Computed values

## rubidium gold protactinium telluride (RbAuPaTe3) (Cmcm)
r2SCAN+rVV10 results
net magnetic moment μ: 0.00 μB per atom